Calculated properties

[r2SCAN] cubic niobium cobalt nitride Nb4Co2N (Fd-3m, cubic): volume dependence of the magnetic moment, ∂ln m/∂ln V = 1.20, bulk modulus (K) = 230 GPa
[r2SCAN] tetragonal silver copper fluoride Ag4CuF5 (I4/m, tetragonal): volume dependence of the magnetic moment, ∂ln m/∂ln V = 0.05, bulk modulus (K) = 77.8 GPa
[r2SCAN] tetragonal chromium germanide Cr5Ge3 (I4/mcm, tetragonal): volume dependence of the magnetic moment, ∂ln m/∂ln V = 1.13, bulk modulus (K) = 80.8 GPa
[r2SCAN] Y2Mg6Zr (P6/mmm): volume dependence of the magnetic moment, ∂ln m/∂ln V = 3.16, bulk modulus (K) = 45.5 GPa
[r2SCAN] rhombohedral samarium cobalt hydride Sm2Co17H3 (R-3m, rhombohedral) (remark: 4f moments left out): volume dependence of the magnetic moment, ∂ln m/∂ln V = 0.75, bulk modulus (K) = 174 GPa
[r2SCAN] tetragonal Mn3Pd5 intermetallic (P4/mmm, tetragonal): volume dependence of the magnetic moment, ∂ln m/∂ln V = 0.39, bulk modulus (K) = 149 GPa
[r2SCAN] rhombohedral rhodium hafnium sulfide RhHf3S6 (R-3, rhombohedral): volume dependence of the magnetic moment, ∂ln m/∂ln V = 3.85, bulk modulus (K) = 70.7 GPa
[r2SCAN] hexagonal FeNi3 intermetallic (P63/mmc, hexagonal): volume dependence of the magnetic moment, ∂ln m/∂ln V = 0.44, bulk modulus (K) = 212 GPa
[r2SCAN] orthorhombic Hf2Co7 intermetallic (Fmmm, orthorhombic): volume dependence of the magnetic moment, ∂ln m/∂ln V = 0.98
[r2SCAN] orthorhombic ZrTi4In intermetallic (Cmmm, orthorhombic): volume dependence of the magnetic moment, ∂ln m/∂ln V = 5.70, bulk modulus (K) = 99.5 GPa
[r2SCAN+U] Zn3FeO4 (Amm2): volume dependence of the magnetic moment, ∂ln m/∂ln V = 0.09, bulk modulus (K) = 144 GPa
[r2SCAN] MgMn2Se4 (Fd-3m): volume dependence of the magnetic moment, ∂ln m/∂ln V = 0.46, bulk modulus (K) = 61.4 GPa
[r2SCAN] C15 CaNi2: volume dependence of the magnetic moment, ∂ln m/∂ln V = 4.30, bulk modulus (K) = 99.9 GPa
[r2SCAN] trigonal V4Mo2Cr3 intermetallic (P-3m1, trigonal): volume dependence of the magnetic moment, ∂ln m/∂ln V = 6.05, bulk modulus (K) = 141 GPa
[r2SCAN] monoclinic zirconium copper germanide Zr2CuGe (P21/m, monoclinic): volume dependence of the magnetic moment, ∂ln m/∂ln V = 3.10, bulk modulus (K) = 133 GPa
[r2SCAN] tetragonal calcium iron cobalt silicide CaFeCoSi2 (I-4m2, tetragonal): volume dependence of the magnetic moment, ∂ln m/∂ln V = 3.75, bulk modulus (K) = 102 GPa
[r2SCAN] monoclinic titanium bismuth telluride Ti8Bi2Te (C2/m, monoclinic): volume dependence of the magnetic moment, ∂ln m/∂ln V = 3.03, bulk modulus (K) = 101 GPa
[r2SCAN] tetragonal Sc3FeCo2 intermetallic (P4/mmm, tetragonal): volume dependence of the magnetic moment, ∂ln m/∂ln V = 1.48, bulk modulus (K) = 86.9 GPa
[r2SCAN] Ta2VC3 (C2/m): volume dependence of the magnetic moment, ∂ln m/∂ln V = 5.39, bulk modulus (K) = 294 GPa
[r2SCAN] NbVFe (Imma): volume dependence of the magnetic moment, ∂ln m/∂ln V = 3.57, bulk modulus (K) = 173 GPa
[r2SCAN] tetragonal ScZr2Ni intermetallic (P4mm, tetragonal): volume dependence of the magnetic moment, ∂ln m/∂ln V = 5.62, bulk modulus (K) = 84.2 GPa
[r2SCAN] Mo2Cr3Fe (R-3m): volume dependence of the magnetic moment, ∂ln m/∂ln V = 2.19, bulk modulus (K) = 247 GPa
[r2SCAN] tetragonal Sc4MnAg3 intermetallic (P4/mmm, tetragonal): volume dependence of the magnetic moment, ∂ln m/∂ln V = 0.57, bulk modulus (K) = 80.1 GPa
[r2SCAN] monoclinic titanium tantalum vanadium carbide TiTa2VC4 (P2/m, monoclinic): volume dependence of the magnetic moment, ∂ln m/∂ln V = 7.09, bulk modulus (K) = 285 GPa
[r2SCAN] orthorhombic V4MoRu3 intermetallic (Pmmm, orthorhombic): volume dependence of the magnetic moment, ∂ln m/∂ln V = 6.36, bulk modulus (K) = 253 GPa
[r2SCAN] tetragonal Mn2Co3IrAl2 intermetallic (P-4m2, tetragonal): volume dependence of the magnetic moment, ∂ln m/∂ln V = 0.78, bulk modulus (K) = 200 GPa
[r2SCAN] trigonal barium scandium hafnium oxide Ba3Sc2HfO9 (P-3m1, trigonal): volume dependence of the magnetic moment, ∂ln m/∂ln V = 0.32, bulk modulus (K) = 138 GPa
[r2SCAN] cubic strontium tantalum oxide Sr6TaO8 (Fm-3m, cubic): volume dependence of the magnetic moment, ∂ln m/∂ln V = -0.05, bulk modulus (K) = 87.7 GPa
[r2SCAN] tetragonal Zr2NiIr2CuAl2 (P-4m2, tetragonal): volume dependence of the magnetic moment, ∂ln m/∂ln V = 0.74, bulk modulus (K) = 184 GPa
[r2SCAN] tetragonal Ti5Co4Zn intermetallic (P4/mmm, tetragonal): volume dependence of the magnetic moment, ∂ln m/∂ln V = 1.76, bulk modulus (K) = 150 GPa
[r2SCAN] Cr6CN (P-1): volume dependence of the magnetic moment, ∂ln m/∂ln V = 1.95
[r2SCAN] trigonal strontium rhodium iridium oxide SrRhIrO6 (P312, trigonal): volume dependence of the magnetic moment, ∂ln m/∂ln V = 0.57, bulk modulus (K) = 93.0 GPa